## Hg6STe5 [P3m1]
LDA results
unit cell volume (12 atoms): 381.1 Å³